CdZnGe2P4 [I-4], (110) surface, ending in CdGeP2 over P, from the bulk band edges | r2SCAN | E_vac − E_CBM 3.99 eV